DFT results

Compound	Symmetry	Method	Distance to the next valence band [eV]
C10H8Cl2N8Zn	Cc	r2SCAN+rVV10	0.00